Calculated properties

Formula, Space group, Theory, Result
trigonal TlBaIO6, "P-31c, trigonal", r²SCAN + SOC, valence-band spin splitting 0.00 meV; linear-in-k valence-band spin-splitting parameter 0.00 eV Å; conduction-electron spin splitting 0.00 meV; conduction band spin splitting parameter α_c 0.00 eV Å
monoclinic K2Pt(NO2)4Br2 (potassium dibromotetranitroplatinate(IV)), "P21/c, monoclinic", r²SCAN + SOC, valence-band spin splitting 0.00 meV; linear-in-k valence-band spin-splitting parameter 0.00 eV Å; conduction-electron spin splitting 0.00 meV; conduction band spin splitting parameter α_c 0.00 eV Å
C18H32CdN6O8, C2, r²SCAN + SOC, valence-band spin splitting 3 meV; conduction-electron spin splitting 0.00 meV
C15H7NO3S, P-1, r²SCAN + SOC, valence-band spin splitting 0.00 meV; linear-in-k valence-band spin-splitting parameter 0.00 eV Å; conduction-electron spin splitting 0.00 meV; conduction band spin splitting parameter α_c 0.00 eV Å
orthorhombic GaNb3O9, "Pmc21, orthorhombic", r²SCAN + SOC, valence-band spin splitting 0.00 meV; conduction-electron spin splitting 0.00 meV
Rb3ScBi2, Ibam, r²SCAN + SOC, valence-band spin splitting 0.00 meV; linear-in-k valence-band spin-splitting parameter 0.00 eV Å; conduction-electron spin splitting 0.00 meV; conduction band spin splitting parameter α_c 0.00 eV Å
Na3LiBr4, Cmmm, r²SCAN + SOC, valence-band spin splitting 0.00 meV; linear-in-k valence-band spin-splitting parameter 0.00 eV Å; conduction-electron spin splitting 0.00 meV; conduction band spin splitting parameter α_c 0.00 eV Å
trigonal Ce2N2S, "P-3m1, trigonal", r²SCAN + SOC, valence-band spin splitting 0.00 meV; linear-in-k valence-band spin-splitting parameter 0.00 eV Å; conduction-electron spin splitting 0.00 meV; conduction band spin splitting parameter α_c 0.00 eV Å
orthorhombic TlPbAs3S6, "Fdd2, orthorhombic", r²SCAN + SOC, valence-band spin splitting 6 meV; linear-in-k valence-band spin-splitting parameter 0.10 eV Å; conduction-electron spin splitting 31 meV
monoclinic AgBiGe2Se6, "C2/c, monoclinic", r²SCAN + SOC, valence-band spin splitting 0.00 meV; linear-in-k valence-band spin-splitting parameter 0.00 eV Å; conduction-electron spin splitting 0.00 meV; conduction band spin splitting parameter α_c 0.00 eV Å
CuInZrSe3, P21/m, r²SCAN + SOC, valence-band spin splitting 0.00 meV; linear-in-k valence-band spin-splitting parameter 0.00 eV Å; conduction-electron spin splitting 0.00 meV; conduction band spin splitting parameter α_c 0.00 eV Å
rhombohedral HfHSeBr, "R3m, rhombohedral", r²SCAN + SOC, valence-band spin splitting 220 meV; conduction-electron spin splitting 110 meV
monoclinic KAlSe2, "C2/c, monoclinic", r²SCAN + SOC, valence-band spin splitting 0.00 meV; linear-in-k valence-band spin-splitting parameter 0.00 eV Å; conduction-electron spin splitting 0.00 meV; conduction band spin splitting parameter α_c 0.00 eV Å
monoclinic (H3O)ClO4, "P21/c, monoclinic", r²SCAN + SOC, valence-band spin splitting 0.00 meV; linear-in-k valence-band spin-splitting parameter 0.00 eV Å; conduction-electron spin splitting 0.00 meV; conduction band spin splitting parameter α_c 0.00 eV Å
rhombohedral GeO2 (germanium dioxide), "R32, rhombohedral", r²SCAN + SOC, valence-band spin splitting 0.00 meV; conduction-electron spin splitting 0.00 meV
cubic Ba2LaNbO6, "Pn-3, cubic", r²SCAN + SOC, valence-band spin splitting 0.00 meV; linear-in-k valence-band spin-splitting parameter 0.00 eV Å; conduction-electron spin splitting 0.00 meV; conduction band spin splitting parameter α_c 0.00 eV Å